DFT results

| Compound | Space group | Case | Theory | Remark | Result |
|---|---|---|---|---|---|
| Sc₅SiTe₄(1 0 0) slab | I4/m | ScTe termination above ScSi and, on the other side, Te termination above Sc | r²SCAN | - | surface energy averaged over both terminations 0.65 J m-2; azimuthally averaged mean surface stress (tensile > 0) 1.1 N/m |
| Ag₂MoO₂F₄ | C2/m | - | HSE | - | theoretical electronic band gap 2.3 eV |
| CuInSn | C2/m | - | r²SCAN | - | unscreened intraband plasma energy 6.75 eV; smallest principal value of unscreened ħω_p 6.15 eV; lowest plasmon energy 12.53 eV; plasmonic quality factor −ε1/ε2 at 633 nm 1.3; percentage of solar radiation absorbed by an opaque slab 19 %; light transmittance τv of a 10 nm layer 15 % |
| MgO (magnesium oxide) | - | V_O⁰, rock-salt, neutral | CCSD(T) embedded in RPA+ | this method missed its lab check | ΔEf referenced to half a gas-phase O₂ molecule 7.58 eV |
| Zr3Ti on amorphous Al2O3 | - | - | r²SCAN with HSE06 band edges | a learned potential made the glass; doubtful | Schottky barrier Φp 4.68 eV |
| diamond cubic silicon | - | (S_Si–B_Si) defect complex | r²SCAN | - | E(d = 3.85 Å) − E(nearest pair) for q = +1 (lowest found) 0.00 eV; E(d = 4.52 Å) − E(nearest pair) for q = +1 (lowest found) 0.13 eV; E(d = 5.45 Å) − E(nearest pair) for q = +1 (lowest found) 0.22 eV |
| Ta2AgF12 | P-1 | O substituting for F (site 4 of 6), 1 in 24 | r²SCAN+D3(BJ) | - | substitution energy E_sub 2.8 eV |
| Cu₃MgFe₂O₈ | R3̄m | 300 K | r²SCAN+U | - | ω at 50% κph accumulation (100 nm grains) 105 cm^-1; ω at 90% κph accumulation (100 nm grains) 237 cm^-1 |
| BaZnBO₃F | P6̄ | ε_biax = +2% in the (112̄0) plane | HSE06+BSE | - | n_BSE(589 nm) 1.799 |
| CuGeSiP3 | Cm | at 600 K | r²SCAN | - | intragrain lattice thermal conductivity along a for a grain size of 100 nm 4.8 W m-1 K-1; single-grain lattice thermal conductivity κl (b axis, 100 nm grain) 7.8 W m-1 K-1; κL along c in a single 100 nm grain 4.5 W m-1 K-1 |
| Sc₄NS₂ | Cmmm | - | r²SCAN | - | elastic tensor component C11 143 GPa; elastic tensor component C12 55.3 GPa; elastic tensor component C13 71.8 GPa; elastic tensor component C22 220 GPa; elastic tensor component C23 26.9 GPa; elastic tensor component C33 211 GPa |
| Pt₆Ga₈Al | R3̄ | - | r²SCAN | - | unscreened intraband plasma energy 5.20 eV; smallest principal value of unscreened ħω_p 4.16 eV; lowest plasmon energy 15.64 eV; percentage of solar radiation absorbed by an opaque slab 45 %; light transmittance τv of a 10 nm layer 25 %; hyperbolic spectral bandwidth Δ(ħω) 0.00 eV |